Sc6AlN7 [R-3] by DFT-r2SCAN => lowest ω_opt(Γ) (< 0 if imaginary) 208.6 cm⁻¹, mean phonon thermal conductivity κ_ph at a temperature of 300 K 13.04 W/m-K, in-plane (⊥ c) lattice thermal conductivity at room temperature 13.00 W/m-K, c-axis phonon thermal conductivity κ_ph at room temperature 13.13 W/m-K, Tr(κ_L)/3 at room temperature with zero isotopic mass variance 13.04 W/m-K
ZrNbC2 [R-3m] by DFT-r2SCAN => free-carrier plasma frequency 5.7 eV, root mean square electron velocity on the Fermi surface 0.70 ×10⁶ m/s, total DOS at the Fermi level (both spins) 0.30 per eV per atom, electron–phonon coupling constant λ 0.64, transport electron-phonon coupling constant 0.78, phonon energy at 50% of the integrated transport EPC strength λ_tr 26 meV
La2CuGa3 [P-6m2] by DFT-r2SCAN => mean Bader effective charge Q_B of La 1.46 e, mean Bader effective charge Q_B of Cu -0.69 e, mean Bader effective charge Q_B of Ga -0.74 e
amorphous Si0.114B0.886:H (12 at.% H, mass density 2.146 g cm⁻³) by r2SCAN+rVV10 (remark: a learned potential made the glass) => cell pressure -0.5 GPa
RbLaSe2(11-20) with a LiCl(100) overlayer by r2SCAN+rVV10 => W_sep 0.438 J/m^2, shortest distance across the interface 2.47 Å, interfacial dipole energy 0.240 eV
LaYSb [I4/mmm] by r2SCAN+rVV10 => magnetic polarization J 0.065 T, spin polarization ratio at the Fermi level -5 %
TmCuPb [P63mc] by r2SCAN+SOC (remark: The undoped crystal's own electrons and holes change the coefficient by 10 μV/K or more up to 10²⁰ per cm³ at 300 K, up to 10²¹ at 600 K and up to 10²¹ at 900 K, and the second set's often at heavier doping and lower temperature too. Those values, of which some even have their sign reversed, hang on the overlap, and on giving electrons and holes the same relaxation time. r2SCAN can close a real gap. In the DFT code and without spin-orbit coupling, HSE06 gives these bands no gap) => conductivity-to-relaxation-time ratio (undoped, a direction, 300 K) 110 ×10¹⁸ per Ω m s, conductivity-to-relaxation-time ratio (undoped, a direction, 600 K) 110 ×10¹⁸ per Ω m s, conductivity-to-relaxation-time ratio (undoped, a direction, 900 K) 110 ×10¹⁸ per Ω m s, σ_c/τ (undoped, 300 K) 38 ×10¹⁸ per Ω m s, σ_c/τ (undoped, 600 K) 39 ×10¹⁸ per Ω m s, σ_c/τ (undoped, 900 K) 41 ×10¹⁸ per Ω m s
La3ScO6 [R-3] by DFT-r2SCAN => κ_ph,a (300 K, r2SCAN BTE) 5.57 W/m-K, κ_lat,b (300 K, BTE, r2SCAN) 5.57 W/m-K, lattice contribution to the c-axis thermal conductivity at room temperature from Boltzmann transport theory at the r2SCAN level 4.90 W/m-K, thermal-conductivity-weighted median phonon mean free path at room temperature from r2SCAN BTE calculations 67.4 nm, average lattice thermal conductivity κ_L at room temperature without isotope scattering (Boltzmann transport equation, r2SCAN) 5.35 W/m-K, four-phonon contribution to the total scattering rate of heat-carrying phonons at room temperature (BTE, r2SCAN) 2.9 %